| formula | space group | system | functional | remark | net spin moment at charge -3 [μB] |
|---|---|---|---|---|---|
| HfO2 | Pca2_1, orthorhombic | substitutional Zr on the Hf site neighboring substitutional F on the O site | HSE06 | some electrons of F_O–Zr_Hf(-3) may be the host's own | 0 |